First-principles data

formula & symmetry & theory & remark & magnetic moment per formula unit [μB] \\
\hline
Hg2PtBr6 & P-1 & r2SCAN+rVV10 & - & 0.00 \\
LaIr2Si2 & I4/mmm & DFT-PBEsol & - & 0.00 \\
AlPd$_2$Zn & Fm$\bar{3}$m, no. 225 & DFT (r2SCAN) & - & 0.00 \\
Li2BaSnS4 & I-42m & r2SCAN+rVV10 & - & 0.00 \\
CoFeNi$_2$ & R3m, no. 160 & DFT-PBEsol & another spin order may be lower & 5.68 \\
O$_5$WZn$_2$ & P$\bar{1}$, no. 2 & r2SCAN+rVV10 & - & 0.00 \\
Cl$_2$N$_2$S$_2$Zr$_3$ & P$\bar{3}$m1, no. 164 & r2SCAN+rVV10 & - & 0.00 \\
F$_8$MgMn$_2$Pb & Cmmm, no. 65 & r2SCAN+U & - & 0.00 \\